{"compound": "Al7BN8", "space_group": "Cm", "system": "Be on B's site, in the growth that favours it most", "method": "r2SCAN with HSE06 band edges", "remark": "further charges may be stable", "formation energy with Fermi level in mid gap [eV]": -1.39}
{"compound": "In4AsP3", "space_group": "Amm2, orthorhombic", "system": "phosphorus-site oxygen, Wyckoff position 4d (0, 0.25, 0.62), growth conditions most favorable for the defect", "method": "r2SCAN+rVV10 with HSE06 band edges", "formation energy with Fermi level in mid gap [eV]": 1.50}
{"compound": "Zn3Se2S", "space_group": "Cc, monoclinic", "system": "zinc-site chromium, 4a site (0.02, 0.42, 0.01), most favorable growth conditions for the defect", "method": "r2SCAN with HSE06 band edges", "formation energy with Fermi level in mid gap [eV]": 0.96}
{"compound": "BaYAgSe3", "space_group": "Cmcm", "system": "Y vacancy, in the growth that favours it most", "method": "r2SCAN+rVV10 with HSE06 band edges", "formation energy with Fermi level in mid gap [eV]": 1.01}
{"compound": "CaAgSbTe3", "space_group": "P2_1/m, monoclinic", "system": "calcium-site lanthanum, in the growth regime where the defect forms most readily", "method": "r2SCAN+rVV10 with HSE06 band edges", "remark": "further charges may be stable", "formation energy with Fermi level in mid gap [eV]": 0.16}
{"compound": "MgCdO2", "space_group": "Cm", "system": "Mg vacancy, site 2a at 0 0 0, in the growth that favours it most", "method": "r2SCAN with HSE06 band edges", "remark": "further charges may be stable", "formation energy with Fermi level in mid gap [eV]": 4.23}
{"compound": "SrCa2Te3", "space_group": "Immm", "system": "Ca vacancy, in the growth that favours it most", "method": "r2SCAN+rVV10 with HSE06 band edges", "formation energy with Fermi level in mid gap [eV]": 0.78}
{"compound": "Y3O4Br", "space_group": "Cmcm", "system": "Zr on Y's site, site 4c at 0 0.38 0.25, in the growth that favours it most", "method": "r2SCAN with HSE06 band edges", "remark": "further charges may be stable", "formation energy with Fermi level in mid gap [eV]": -1.23}